When CuAlOTe (P4/nmm) is calculated with hybrid DFT (HSE06), the ρ_calc is 6.34 g/cc and the energy above the lowest-energy combination of other phases is 489 meV/atom.

We ran hybrid DFT (HSE06) on LaMoB₄ (Pbam) and found that its calculated E_g (direct) is 0.57 eV and its calculated fundamental gap including spin–orbit effects is 0.47 eV.

When VNi₇As₂ (I4/mmm) is calculated with DFT (r2SCAN), the elastic shear modulus is 67.6 GPa, the Young's modulus is 181 GPa, the Poisson's ratio (μ) is 0.34, the ρ_calc is 8.26 g/cc, the bulk modulus (K) is 185 GPa and the universal anisotropy index A^U is 1.1.

When MgNbF₆ (C2/m) is calculated with DFT (r2SCAN), the net spin moment is 0.1 Bohr magnetons per atom.

We ran r2SCAN+rVV10 on ordered SrTe₀.₇₅Se₀.₂₅ (P2/c) (at 600 K) and found that its 3rd-order/2nd-order force ratio in percent for thermal displacements with classical statistics is 27 and its percentage contribution of four-phonon processes to the scattering of heat-carrying phonons is 17.

We ran r2SCAN+DMFT at 600 K with a fixed double counting on ErCo₂B₂ (I4/mmm) (double counting: fixed, bands: r2scan, kelvin: 600, wavelength: 5000) (remark: 4f levels left out) and found that its paramagnetic gap from the DMFT optics calculation is 0.0 eV, its reflectance at a wavelength of 5000 nm from dynamical mean-field theory is 94 %, its optical absorption coefficient α at λ = 5000 nm (DMFT) is 40.2 per μm, its ratio of DMFT to DFT optical spectral weight up to 0.5 eV is 93 %, its solar absorptance α_s of a planar surface (DMFT) is 45 % and its visible light transmittance of a 10 nm metal film (DMFT) is 31 %.

When Cu3Au(111) on HfO2(101) (tetragonal zirconia structure) is calculated with r2SCAN+rVV10, the interfacial separation is 2.13 Å.

When a Br monovacancy in C₂₁H₁₄BrClN₂ (P-1) is calculated with hybrid DFT (HSE06), the (-/0) defect level above the top of the valence band is 3.14 eV and the (-/0) defect level below the bottom of the conduction band is 0.88 eV.

We ran DFT (r2SCAN) on TiTaMoRu (P4mm) and found that its ratio of absorption cross-section to particle volume for a small sphere suspended in water at wavelengths of 400 to 700 nm is 10 μm²/μm³ and its ratio of absorption cross-section to particle volume for a small sphere suspended in water at wavelengths of 700 to 1350 nm is 4.3 μm²/μm³.

When SrLaMgRuO₆ (P2₁) is calculated with DFT (r2SCAN), the K_0 is 148 GPa.

We ran DFT (r2SCAN) on a neutral Y monovacancy in LaYCu₂ (P4/mmm) (32-atom cell) and found that its density of states within about 0.4 eV of the Fermi energy is 0.782 states/eV per atom.

We ran r2SCAN+rVV10 on Ba8P4OF2 (I4/mmm) (remark: has imaginary modes; without LO-TO splitting) and found that its highest phonon wavenumber at q = 0 (without LO–TO splitting) is 317 cm⁻¹.